First-principles data

According to r2SCAN+rVV10, SrCaZnSbP (space group Cmc2₁) has an energy offset between the first and second valence bands of 0.51 eV.
According to r²SCAN, lithium yttrium magnesium sulfide (LiYMg₂S₄) (space group P2/m) has an energy offset between the first and second valence bands of 0.03 eV.
According to r²SCAN, BaZn₂(SeO₃)₂Cl₂ (space group R3̄m) has an energy offset between the first and second valence bands of 0.37 eV.
According to r2SCAN+rVV10, C₆H₁₀Br₂HgN₂S₄ (space group P1̄) has an energy offset between the first and second valence bands of 0.00 eV.
According to r²SCAN, LaCrO₄Cl (space group C2/m) has an energy offset between the first and second valence bands of 0.27 eV.
At the r2SCAN+rVV10 level, C₁₄H₁₈N₄O₄S₂ (space group P1̄) shows an energy offset between the first and second valence bands of 0.14 eV.
According to r²SCAN, Cs2RbCdH5 (space group I4/mcm) has an energy offset between the first and second valence bands of 0.81 eV.
According to r²SCAN, sodium palladium chloride (Na₂PdCl₆) (space group P2₁/c) has an energy offset between the first and second valence bands of 0.00 eV.
At the r2SCAN+rVV10 level, thallium gallium chloride (TlGa₃Cl₈) (space group C2/m) shows an energy offset between the first and second valence bands of 0.44 eV.
At the r2SCAN+U level, magnesium nickel oxide (MgNiO₃) (space group Pnma) shows an energy offset between the first and second valence bands of 0.00 eV.
According to r2SCAN+rVV10, CsCl-type CsBr has an energy offset between the first and second valence bands of 0.00 eV.
At the r2SCAN+rVV10 level, potassium beryllium scandium chloride (KBe₂ScCl₈) (space group R3̄) shows an energy offset between the first and second valence bands of 0.19 eV.